Simulation summary

When Sc₃GeS₂ (No. 12) is calculated with r2SCAN, the magnetic moment per formula unit is 0.00 μB. When Ca₄SeS₃ (No. 65) is calculated with r2SCAN, the net moment is 0.00 μB/formula unit. When LiCrGe₂O₆ (No. 148) is calculated with r2SCAN+U, the total spin moment is 0.00 μB per formula unit. When Li₄Sr₃AlP₂ (No. 160) is calculated with r2SCAN, the net moment is 0.21 μB/formula unit. We ran r2SCAN on LaMnGe₃ (No. 194) and found that its M_tot is 3.12 μB per formula unit. When Zr₂AlC MAX phase is calculated with PBEsol, the net magnetic moment is 0.00 μB per formula unit. We ran r2SCAN on RhCo₃Ni (No. 44) and found that its total magnetic moment is 0.00 μB/formula unit. We ran r2SCAN on Sn3SiO8 (P3221) and found that its magnetic moment is 0.00 μB per formula unit. When SrAu₂SnSe₄ (No. 23) is calculated with HSE06, the M_tot is 0.00 μB per formula unit. When Pb₃ZnTi₄O₁₂ (No. 146) is calculated with r2SCAN, the magnetic moment is 0.00 μB per formula unit. When Ca₁₂OsV₇O₃₂ (No. 1) is calculated with r2SCAN (remark: the magnetic order is undecided), the magnetic moment per formula unit is 1.00 μB. When NaAc₃Co₂O₉ (No. 150) is calculated with r2SCAN+U, the net moment per formula unit is 0.00 μB.